Calculated properties

When NdRhAl4Si2 in P4/mmm is calculated with DFT-PBE (remark: 4f moments left out), the net moment is 0.00 μB/atom.
When ZnAl2As4 in Pna2_1 (temperature: 300, bands: hse06, carriers: holes, doping: 19) is calculated with AMSET (r²SCAN's bands fitted to HSE06's, with spin-orbit coupling), the Seebeck coefficient with 10¹⁹ holes per cm³ at 300 K by AMSET is 277 μV/K.
We ran DFT-HSE06 on BaCoMnOS2 in P2_1/m and found that its calculated band gap is 3.26 eV.
We ran DFT-PBEsol on CdHgZnTe3 in P3m1 and found that its energy of formation is -0.29 eV/atom.
We ran r²SCAN+U+rVV10 on VTcBr6 in P4_2/m and found that its energy of formation is -0.82 eV/atom.
We ran DFT-r2SCAN on VMnB2 in Pmc2_1 and found that its density is 6.01 g/cm³, its energy above competing phases is 50 meV/atom, its cohesive energy is 5.71 eV/atom and its states at Fermi level is 0.31 per eV per atom.
We ran r²SCANh on CsBaBiO4 in I4mm and found that its energy of formation is -1.75 eV/atom.
We ran DFT-PBE on MgAuAl in F-43m and found that its net moment is 0.00 μB/atom.
We ran r²SCAN+rVV10 on NiMnO2F2 in Cmmm and found that its largest atomic moment is 2.37 μB, its magnetisation is 0.00 T and its lead of parallel spins over the best other order is -16 meV per magnetic atom.
When Sc2VGaC2 in P-6m2 is calculated with DFT-r2SCAN, the density is 4.68 g/cm³, the energy above competing phases is 116 meV/atom, the cohesive energy is 5.70 eV/atom and the states at Fermi level is 0.71 per eV per atom.
We ran DFT-HSE06 on HgUO4 in Cmmm and found that its bulk modulus in HSE06 is 56 GPa, its shear modulus in HSE06 is 26 GPa and its Young's modulus in HSE06 is 69 GPa.
We ran MACE-MPA-0 (machine-learned potential) on In2GaAs2Sb in I-4m2 and found that its volume is 29.8 Å³/atom.
We ran DFT-r2SCAN on LaOI in P4/nmm and found that its net moment is 0.00 μB/atom.
When CsPdAgAs2 in P2_1/m is calculated with DFT-r2SCAN, the density is 5.42 g/cm³, the cohesive energy is 2.95 eV/atom and the states at Fermi level is 0.19 per eV per atom.
When CuMoS2 in Pc is calculated with DFT-r2SCAN, the volume is 16.6 Å³/atom.
When a neutral Os-on-Sb antisite defect (Os_Sb) in EuOs4Sb12 in Im-3 (34-atom cell, from the pure elements) is calculated with MACE-MPA-0 (machine-learned potential), the defect formation energy is 2.53 eV.